First-principles data

We ran HSE06 on a 2D sheet of In3Ga3STe5 and found that its lattice parameter a is 4.131 Å, its cell length b is 24.18 Å and its out-of-plane distance between the outermost atoms is 5.460 Å.